Calculated properties

According to r2SCAN+rVV10, dimorphite (As4S3) in Pnma has a unit cell volume of 737.0 Å³, a number of formula units Z of 4 and a volume per atom of 26.32 Å³.
At the PET-OMat-S (machine-learned potential) level, LaB6 in Pm-3m shows a unit cell volume of 71.73 Å³, a number of formula units Z of 1 and a volume per atom of 10.25 Å³.
According to DFT-PBEsol, AgIr2La2 in Immm has a volume of the unit cell (10 atoms) of 219.1 Å³.
At the DFT-PBEsol level, Ba2MgCd in P4/mmm shows a unit cell volume of 148.9 Å³, a number of atoms in the cell of 4 and a volume per atom of 37.23 Å³.
At the MACE-MPA-0 (machine-learned potential) level, karrooite (MgTi2O5) in Cmcm shows a cell volume of 374.9 Å³ and a number of formula units Z of 4.
According to DFT-HSE06, pyrochlore Sn2Dy2O7 has a conventional cell volume of 1116 Å³ and a number of atoms in the cell of 88.
At the DFT (LDA) level, V2Nb5 in R-3m shows a unit-cell volume (hexagonal axes, Z = 3) of 333.2 Å³ and a volume per atom of 15.87 Å³.
According to DFT-r2SCAN, NaCuRe2O8 in I-4 has a conventional cell volume (24 atoms) of 353.4 Å³.
According to PET-MAD-S 1.6 (machine-learned potential), chalcopyrite-type SnZnP2 has a unit cell volume of 362.9 Å³, a number of atoms in the cell of 16 and a volume per atom of 22.68 Å³.
According to PW91, α-quartz GeO2 has a unit cell volume of 125.9 Å³ and a number of atoms in the cell of 9.
According to OFR2, ZrNbV4 in F-43m has a unit cell volume (24 atoms) of 371.6 Å³.
According to r2SCAN+rVV10, TiVO7N in Pbca has a conventional cell volume (Z = 8) of 1098 Å³.
According to DFT-r2SCAN, KTlSe2H2 in I4/m has a unit cell volume (Z = 4) of 559.9 Å³.
At the MACE-MPA-0+D3(BJ) (machine-learned potential) level, BiSbSeTe2 in Cm shows a cell volume (Z = 2) of 310.1 Å³.
At the DFT-HSE06 level, La2AgCuW4O16 in P1 shows a unit-cell volume of 331.0 Å³ and a number of atoms in the cell of 24.
At the MACE-MPA-0 (machine-learned potential) level, Rb2In2PbSn in P4mm shows a unit cell volume (Z = 1) of 229.0 Å³ and a volume per atom of 38.17 Å³.